| formula | space group | method | remark | result |
|---|---|---|---|---|
| In3PSb2 | Imm2 | DFT-PBEsol | - | unit cell volume (Z = 2) 375.3 Å³ |
| SrAu2PdGe | Imm2 | DFT-PBEsol | - | unit cell volume (10 atoms) 203.9 Å³; volume per atom 20.39 Å³ |
| MgRh2Ga | Fm-3m | AM05 | - | unit-cell volume 222.5 Å³; number of formula units Z 4; volume per atom 13.91 Å³ |
| Fe6NO | R-3 | PET-OMat-S (machine-learned potential) | - | volume of the conventional unit cell (hexagonal axes) 317.7 Å³; number of atoms in the cell 24 |
| ZnIn3AsSe4 | P1 | DFT-r2SCAN | - | volume of the unit cell (Z = 1) 251.8 Å³ |
| CsNaBi2O4 | C2 | HSEsol | - | unit cell volume 327.5 Å³; number of atoms in the cell 16 |
| B-tantalum pentoxide | - | r²SCAN+rVV10+SOC | - | cell volume 330.3 Å³; number of atoms in the cell 28 |
| Au2AlGaS4 | I-4 | r²SCAN+rVV10 | - | volume of the conventional unit cell 331.3 Å³; number of formula units Z 2 |
| TaSn | P6/mmm | DFT-r2SCAN | - | cell volume V 138.2 Å³; number of atoms in the cell 6 |
| TlNiAlF6 | P312 | r²SCAN+U | - | unit cell volume 138.4 Å³; number of atoms in the cell 9 |
| Hf8Pd3Ag | P4/mmm | DFT-r2SCAN | - | unit cell volume 235.0 Å³; number of formula units Z 1 |
| U2PtC2 | I4/mmm | DFT (LDA) | - | cell volume 147.2 Å³; number of formula units Z 2 |
| Nb3Ir5 | P4/mmm | DFT-r2SCAN | - | unit cell volume 122.6 Å³; number of atoms in the cell 8 |
| ScHfIrCu | F-43m | DFT-r2SCAN | - | unit cell volume (Z = 4) 271.0 Å³; volume per atom 16.94 Å³ |
| NaScTe2 | P63/mmc | DFT-r2SCAN | - | volume of the unit cell 235.2 Å³; number of atoms in the cell 8; volume per atom 29.40 Å³ |
| AgAuAl | Fmm2 | PET-OMat-S (machine-learned potential) | - | unit cell volume (12 atoms) 202.0 Å³; volume per atom 16.84 Å³ |
| In6SbAs5 | P31m | MACE-MPA-0 (machine-learned potential) | - | unit-cell volume 368.3 Å³; number of atoms in the cell 12 |
| ZnCd3S2Se2 | Cm | PET-OMat-S (machine-learned potential) | - | conventional cell volume 421.9 Å³; number of formula units Z 2 |
| MgCdSi2As4 | I-4 | DFT-r2SCAN | - | unit cell volume (16 atoms) 378.2 Å³; volume per atom 23.64 Å³ |
| Ir2Ag | I4/mmm | PET-OMAD-S (machine-learned potential) | - | unit cell volume (6 atoms) 89.93 Å³; volume per atom 14.99 Å³ |
| scandium oxide (Sc2O3) | R-3c | MACE-MPA-0+D3(BJ) (machine-learned potential) | - | volume of the unit cell (hexagonal axes, Z = 6) 351.2 Å³ |
| Ag3Sn | Pm-3m | DFT-PBEsol | - | unit cell volume (Z = 1) 72.85 Å³ |
| BaV2O6·H2O | P212121 | RPBE | it relaxed far from the starting structure | cell volume V (Z = 4) 772.3 Å³ |
| PZT 50/50 (Pb2ZrTiO6) | R3m | DFT-PBEsol | - | cell volume (hexagonal axes, 30 atoms) 399.5 Å³ |